First-principles data

[DFT (r2SCAN)] Cs5AgBr4 (space group I4/mmm, no. 139): length of lattice vector a = 5.204 Å, c lattice constant = 36.85 Å, theoretical density = 3.635 g/cm^3, mean NN distance = 3.656 Å, minimum nearest-neighbour distance = 3.641 Å
[r2SCAN+rVV10 shifted to the HSE06 gap] C10H10Cl2HgN6O2 (space group P-1, no. 2): long-wavelength refractive index = 1.83, clamped-ion dielectric permittivity ε(∞) = 3.36, refractive index at a wavelength of 589 nm = 1.88, optical birefringence (λ → ∞) = 0.372, birefringence at a wavelength of 589 nm = 0.411, Abbe number = 23